First-principles data

HSE06 with spin–orbit coupling run on CaCl2 [P42/mnm], electrons finished: Seebeck coefficient at 900 K and a carrier concentration of 1e+18 cm⁻³ = -673 μV K⁻¹, Seebeck coefficient at 900 K and a carrier concentration of 1e+19 cm⁻³ = -476 μV K⁻¹, Seebeck coefficient at 900 K and a carrier concentration of 1e+20 cm⁻³ = -284 μV K⁻¹, Seebeck coefficient at 900 K and a carrier concentration of 1e+21 cm⁻³ = -138 μV K⁻¹
r2SCAN with spin–orbit coupling run on K2TiO3 [Cmcm], holes finished: Seebeck coefficient at 900 K and a carrier concentration of 1e+18 cm⁻³ = 833 μV K⁻¹, Seebeck coefficient at 900 K and a carrier concentration of 1e+19 cm⁻³ = 635 μV K⁻¹, Seebeck coefficient at 900 K and a carrier concentration of 1e+20 cm⁻³ = 437 μV K⁻¹, Seebeck coefficient at 900 K and a carrier concentration of 1e+21 cm⁻³ = 240 μV K⁻¹
r2SCAN with spin–orbit coupling run on yavapaiite-type BaGe(PO4)2 [C2/m], mobile electrons finished: Seebeck coefficient at 900 K and a carrier concentration of 1e+18 cm⁻³ = -637 μV K⁻¹, Seebeck coefficient at 900 K and a carrier concentration of 1e+19 cm⁻³ = -440 μV K⁻¹, Seebeck coefficient at 900 K and a carrier concentration of 1e+20 cm⁻³ = -257 μV K⁻¹, Seebeck coefficient at 900 K and a carrier concentration of 1e+21 cm⁻³ = -122 μV K⁻¹
HSE06 with spin–orbit coupling run on MgZnS2 [Pmn21], electrons finished: Seebeck coefficient at 900 K and a carrier concentration of 1e+18 cm⁻³ = -455 μV K⁻¹, Seebeck coefficient at 900 K and a carrier concentration of 1e+19 cm⁻³ = -261 μV K⁻¹, Seebeck coefficient at 900 K and a carrier concentration of 1e+20 cm⁻³ = -101 μV K⁻¹
r2SCAN with spin–orbit coupling run on Ca2MgSbN [P4/mmm], holes (remark: The undoped crystal's own electrons and holes change the coefficient by 10 μV/K or more up to 10¹⁹ per cm³ at 300 K, up to 10¹⁹ at 600 K and up to 10²⁰ at 900 K, and the second set's often at heavier doping and lower temperature too. Those values hang on the gap, and on giving electrons and holes the same relaxation time. r2SCAN usually makes a gap too narrow. HSE06 gives these bands a gap of 0.05 eV) finished: Seebeck coefficient at 900 K and a carrier concentration of 1e+18 cm⁻³ = 24 μV K⁻¹, Seebeck coefficient at 900 K and a carrier concentration of 1e+19 cm⁻³ = 52 μV K⁻¹, Seebeck coefficient at 900 K and a carrier concentration of 1e+20 cm⁻³ = 117 μV K⁻¹
HSE06 with spin–orbit coupling run on Ge2SiS6 [Ibam], electrons finished: Seebeck coefficient at 900 K and a carrier concentration of 1e+18 cm⁻³ = -694 μV K⁻¹, Seebeck coefficient at 900 K and a carrier concentration of 1e+19 cm⁻³ = -495 μV K⁻¹, Seebeck coefficient at 900 K and a carrier concentration of 1e+20 cm⁻³ = -299 μV K⁻¹, Seebeck coefficient at 900 K and a carrier concentration of 1e+21 cm⁻³ = -119 μV K⁻¹
r2SCAN with spin–orbit coupling run on Ga2AlN3 [Imm2], electrons finished: Seebeck coefficient at 900 K and a carrier concentration of 1e+18 cm⁻³ = -450 μV K⁻¹, Seebeck coefficient at 900 K and a carrier concentration of 1e+19 cm⁻³ = -257 μV K⁻¹, Seebeck coefficient at 900 K and a carrier concentration of 1e+20 cm⁻³ = -98 μV K⁻¹
r2SCAN with spin–orbit coupling run on M-diniobium pentoxide [I4/mmm], mobile electrons finished: Seebeck coefficient at 900 K and a carrier concentration of 1e+18 cm⁻³ = -553 μV K⁻¹, Seebeck coefficient at 900 K and a carrier concentration of 1e+19 cm⁻³ = -356 μV K⁻¹, Seebeck coefficient at 900 K and a carrier concentration of 1e+20 cm⁻³ = -166 μV K⁻¹, Seebeck coefficient at 900 K and a carrier concentration of 1e+21 cm⁻³ = -31 μV K⁻¹
r2SCAN with spin–orbit coupling run on MgZn2O3 [Imm2], holes finished: Seebeck coefficient at 900 K and a carrier concentration of 1e+18 cm⁻³ = 824 μV K⁻¹, Seebeck coefficient at 900 K and a carrier concentration of 1e+19 cm⁻³ = 626 μV K⁻¹, Seebeck coefficient at 900 K and a carrier concentration of 1e+20 cm⁻³ = 429 μV K⁻¹, Seebeck coefficient at 900 K and a carrier concentration of 1e+21 cm⁻³ = 241 μV K⁻¹
HSE06 hybrid DFT run on HoWO4Cl [C2/m], holes finished: Seebeck coefficient at 900 K and a carrier concentration of 1e+18 cm⁻³ = 763 μV K⁻¹, Seebeck coefficient at 900 K and a carrier concentration of 1e+19 cm⁻³ = 565 μV K⁻¹, Seebeck coefficient at 900 K and a carrier concentration of 1e+20 cm⁻³ = 366 μV K⁻¹, Seebeck coefficient at 900 K and a carrier concentration of 1e+21 cm⁻³ = 159 μV K⁻¹
HSE06 with spin–orbit coupling run on Li2SiO3 (dilithium metasilicate) [Cmc21], mobile electrons finished: Seebeck coefficient at 900 K and a carrier concentration of 1e+18 cm⁻³ = -562 μV K⁻¹, Seebeck coefficient at 900 K and a carrier concentration of 1e+19 cm⁻³ = -365 μV K⁻¹, Seebeck coefficient at 900 K and a carrier concentration of 1e+20 cm⁻³ = -179 μV K⁻¹
HSE06 with spin–orbit coupling run on C2H6Ag2N12 [C2/c], holes finished: Seebeck coefficient at 900 K and a carrier concentration of 1e+18 cm⁻³ = 692 μV K⁻¹, Seebeck coefficient at 900 K and a carrier concentration of 1e+19 cm⁻³ = 494 μV K⁻¹, Seebeck coefficient at 900 K and a carrier concentration of 1e+20 cm⁻³ = 298 μV K⁻¹, Seebeck coefficient at 900 K and a carrier concentration of 1e+21 cm⁻³ = 126 μV K⁻¹
HSE06 with spin–orbit coupling run on lithium calcium tantalum oxide (Li2CaTa2O7) [Cmcm], mobile electrons finished: Seebeck coefficient at 900 K and a carrier concentration of 1e+18 cm⁻³ = -639 μV K⁻¹, Seebeck coefficient at 900 K and a carrier concentration of 1e+19 cm⁻³ = -441 μV K⁻¹, Seebeck coefficient at 900 K and a carrier concentration of 1e+20 cm⁻³ = -245 μV K⁻¹, Seebeck coefficient at 900 K and a carrier concentration of 1e+21 cm⁻³ = -70 μV K⁻¹
HSE06 with spin–orbit coupling run on sphalerite-type cadmium(II) selenide, mobile electrons finished: Seebeck coefficient at 900 K and a carrier concentration of 1e+18 cm⁻³ = -364 μV K⁻¹, Seebeck coefficient at 900 K and a carrier concentration of 1e+19 cm⁻³ = -180 μV K⁻¹
r2SCAN with spin–orbit coupling run on indium molybdenum oxide (In2MoO6) [P42/mnm], mobile electrons finished: Seebeck coefficient at 900 K and a carrier concentration of 1e+18 cm⁻³ = -615 μV K⁻¹, Seebeck coefficient at 900 K and a carrier concentration of 1e+19 cm⁻³ = -419 μV K⁻¹, Seebeck coefficient at 900 K and a carrier concentration of 1e+20 cm⁻³ = -230 μV K⁻¹, Seebeck coefficient at 900 K and a carrier concentration of 1e+21 cm⁻³ = -90 μV K⁻¹
r2SCAN with spin–orbit coupling run on As2P [C2/m], holes (remark: The undoped crystal's own electrons and holes change the coefficient by 10 μV/K or more up to 10¹⁸ per cm³ at 900 K, and the second set's often at heavier doping and lower temperature too. Those values hang on the gap, and on giving electrons and holes the same relaxation time. r2SCAN usually makes a gap too narrow. HSE06 gives these bands a gap of 1.47 eV) finished: Seebeck coefficient at 900 K and a carrier concentration of 1e+18 cm⁻³ = 643 μV K⁻¹, Seebeck coefficient at 900 K and a carrier concentration of 1e+19 cm⁻³ = 489 μV K⁻¹, Seebeck coefficient at 900 K and a carrier concentration of 1e+20 cm⁻³ = 294 μV K⁻¹, Seebeck coefficient at 900 K and a carrier concentration of 1e+21 cm⁻³ = 121 μV K⁻¹